Ta₃MoMn₂ (space group P4/mmm) by r2SCAN -> size of the Mn NMR quadrupolar coupling CQ 13.9 MHz, highest ν_NQR(Mn) 4.16 MHz